r2SCAN+rVV10 run on hexagonal BaO (space group P63/m) finished: bulk over shear modulus = 6.00, longitudinal sound speed = 3.33 km/s, transverse sound speed = 1.23 km/s, mean sound speed = 1.40 km/s, Debye temperature = 132 K, minimum lattice thermal conductivity = 0.32 W/(m K) [observed: BaO (rock salt, Fm-3m): longitudinal speed of sound = 4.523 km/s (298 K, adiabatic, Hill average of single-crystal constants, ultrasonic pulse), transverse speed of sound = 2.476 km/s (296 K, adiabatic, Hill average of single-crystal constants, ultrasonic pulse), Debye temperature = 370 K (calorimetric, from very high temperature heat capacity)]
r2SCAN run on monoclinic Sc3Pt3Al8 (space group C2/m) finished: volume = 16.9 Å³ per atom
r2SCAN+rVV10 with HSE06 band edges run on Pmc21 AlInN2(110) [wurtzite (10-10)] on P-3m1 CaMg2N2(10-11) finished: valence offset (film less substrate) = -0.27 eV, conduction offset (film less substrate) = -1.06 eV
LDA run on hexagonal Mo5Ge3C (space group P63/mcm), lead dopant on a molybdenum site (Pb(Mo)) (8-fold site), 1 in 20 (remark: doubtful: it includes the strain energy of another functional's geometry) finished: substitution energy = 3.56 eV
r2SCAN run on orthorhombic VRh (space group Cmmm) finished: nearest neighbours (V–V) = 2.36 Å, nearest neighbours (V–Rh) = 2.63 Å
r2SCAN+rVV10 run on monoclinic C10H8N2O4 (space group P21) finished: distance to the next valence band = 0.00 eV
r2SCAN+rVV10 run on monoclinic ZrVS4 (space group C2/m) finished: density = 3.68 g/cm³
LDA run on CaCu2Si2N (space group I4/mmm) finished: lowest optical phonon at the zone centre (negative if imaginary) = 119.9 cm⁻¹
r2SCAN+rVV10 run on Rb3Ac2ScTe6 (space group C2/m) finished: energy above hull = 30 meV/atom, cohesive energy = 4.09 eV/atom, density = 5.27 g/cm³, formation energy with spin-orbit coupling = -1.630 eV/atom
r2SCAN run on Cu3(OH)2F4 (space group P21/c) (remark: without LO-TO splitting) finished: highest zone-center phonon frequency = 3340 cm⁻¹
r2SCAN+rVV10 run on monoclinic RbTlInCl3 (space group C2/m) finished: electron mass (at 19° from c) = 1.1 m_e, electron mass (along b) = 1.4 m_e, electron mass (at 19° from the normal to the bc plane) = 2.1 m_e
r2SCAN run on hexagonal Zr4InC2Se (space group P-6m2) finished: bulk modulus = 140 GPa